r2SCAN gives In1 Pd3 (space group Pmmn) a lowest optical phonon at the zone centre (negative if imaginary) of 65.71 cm⁻¹.